DFT results

We ran PBEsol+DMFT on GaFeMnV (F-43m) (+1.2% uniaxial strain along [111]) and found that its electronic heat capacity coefficient γ is 17.916 mJ/(mol K²).
We ran DFT (r2SCAN) on TbNi2P2 (I4/mmm) and found that its energy above hull is 0.0 meV/atom, its states at Fermi level is 0.31 per eV per atom, its unenhanced Sommerfeld coefficient is 3.65 mJ/(mol K²) and its density is 8.05 g/cm³.
When Ca4Mg3Ga (P4/mmm) is calculated with DFT (r2SCAN), the energy above hull is 52 meV/atom, the cohesive energy is 2.22 eV/atom, the states at Fermi level is 0.64 per eV per atom, the unenhanced Sommerfeld coefficient is 12.08 mJ/(mol K²) and the density is 2.15 g/cm³.
When SnGa3Rh4 (I4/mmm) is calculated with DFT (r2SCAN), the energy above hull is 71 meV/atom, the cohesive energy is 4.79 eV/atom, the states at Fermi level is 0.31 per eV per atom, the unenhanced Sommerfeld coefficient is 5.92 mJ/(mol K²), the density is 10.65 g/cm³ and the formation energy with spin-orbit coupling is -0.592 eV/atom.